First-principles data

compound  space group  case  functional  remark  result
HfScCoNi  Amm2, no. 38  -  SevenNet-0 (machine-learned potential)  without LO-TO splitting  ω$_{max}$(Γ) 215 1/cm
CoNi  P$\bar{3}$m1, no. 164  neutral v$_\text{Ni}$, 36-atom cell  r²SCAN  -  avg. 1NN radial relaxation around the defect (+ outward, − inward) -0.018 Å; maximum displacement of a host atom from its unrelaxed position 0.026 Å
Sr$_3$Ir$_2$O$_7$  P2/c, no. 13  -  r²SCAN  -  elastic constant C$_{46}$ -18.0 GPa
SnSe3  P4/mmm  -  PET-OMat-S (machine-learned potential)  -  lowest optical phonon frequency at Γ (imaginary shown as negative) 47.68 1/cm
Rb$_3$Ac$_3$PuS$_8$  R$\bar{3}$m, no. 166  -  r2SCAN+rVV10  -  effective density of states in the valence band at room temperature 5.4e+19 cm^-3; energy separation to the next valence band of the same spin 0.02 eV; ΔE to VB top of opposite spin 0.51 eV
InGaS2  R3m  -  rVV10  -  volume 24.7 Å³/atom
Sr$_2$GeS$_3$  C2/c, no. 15  -  r²SCAN  -  formation enthalpy -1.68 eV per atom
Sc$_6$Zr$_2$O  C2/m, no. 12  (201) surface plane, terminated by Sc over 2 Sc  r²SCAN  -  work function φ 3.47 eV
Ba$_3$PoSe$_2$  P$\bar{3}$m1, no. 164  -  r2SCAN+rVV10  -  EFG V$_{zz}$ (Po) 9.05 ×10²¹ V/m²; η of the EFG at Po 0.00; EFG V$_{zz}$ (Se) -1.04 ×10²¹ V/m²; η of the EFG at Se 0.00
SrN2  I4/mmm  neutral N vacancy, N-rich  r²SCAN  -  unrelaxed defect formation energy 1.93 eV; change in net magnetic moment 2.2 Bohr magnetons
CdCoPuO6  P-31c  -  r2SCAN+U  -  energy above the hull (EAH) 53 meV/atom; ρ$_{calc}$ 7.70 g/cm3; E$_{form}$ (SOC) -1.901 eV per atom
Mn$_7$Ni$_4$Al$_5$  P4mm, no. 99  -  r²SCAN  -  formation enthalpy -0.37 eV per atom
ordered BeSn$_{0.5}$Ge$_{0.5}$SbAs  C2, no. 5  -  GGA-PBEsol  -  lowest optical phonon frequency at Γ (imaginary shown as negative) 66.63 1/cm
La4PdPt  P4/mcc  -  r²SCAN  -  cohesive energy (E$_{coh}$) 4.91 eV per atom; ρ$_{calc}$ 8.05 g/cm3
Ba$_8$Ga$_7$  P2$_1$3, no. 198  -  r²SCAN  -  net magnetization 0.00 μ_B/atom
RhPt$_3$Ge$_2$  Pmc2$_1$, no. 26  -  r²SCAN  -  L* (CIELAB colour) 77; CIELAB a* 3; b* (CIELAB color) 3; CIELAB chroma 4